DFT results

| Crystal | Symmetry | Theory | Incompressibility [GPa] |
|---|---|---|---|
| SrMgRhZn2 | P4/mmm | r2SCAN | 62 |
| tetragonal AgPt₂Sc | P4/mmm | r2SCAN | 175 |
| orthorhombic ZnTmCsSe₃ | Cmcm | r2SCAN+rVV10 | 31 |
| monoclinic ordered GeSe₀.₅S₀.₅ | P2₁/m | r2SCAN+rVV10 | 30 |
| orthorhombic ZrLaSe₃ | Cmcm | r2SCAN+rVV10 | 80 |
| orthorhombic Nb₆Si₅ | Ibam | r2SCAN | 197 |
| layered double perovskite MnBi₂Cs₄Cl₁₂ | - | r2SCAN+U+rVV10 | 20 |
| tetragonal AlZrRu₂ | P4/mmm | r2SCAN | 204 |
| tetragonal NiCuRu₂ | P4mm | PBEsol | 249 |
| tetragonal BSi₂As | I4̄2d | PBEsol | 111 |
| LiAl(PO4)(OH) | P-1 | r2SCAN | 116 |
| monoclinic MgSb₄Se₇ | C2/m | r2SCAN+rVV10 | 32 |
| CuAl2O4 | P4122 | r2SCAN+U | 215 |
| monoclinic La₆CN₃F₂ | C2/m | r2SCAN | 101 |
| tetragonal In₃CuMg₄ | P4/mmm | r2SCAN | 52 |
| HfTiFe2Rh2Al2 | P-4m2 | r2SCAN | 205 |
| ScSi | Cmcm | r2SCAN | 104 |
| trigonal PtRbCsC₂ | P3m1 | HISS+SOC | 38 |
| triclinic Pt₂Ir₃La₈ | P1̄ | r2SCAN | 35 |
| tetragonal TiScAs | P4/nmm | r2SCAN | 114 |
| tetragonal Rh₄TiTa₃ | I4/mmm | PBEsol | 248 |
| rhombohedral InAlCu₂O₄ | R3̄m | SevenNet-l3i5 (machine-learned potential) | 146 |
| rhombohedral Zn₃Hg₄CdS₈ | R3m | PBEsol | 65 |
| monoclinic Y₃Si₂O₆Cl₅ | C2/m | r2SCAN | 59 |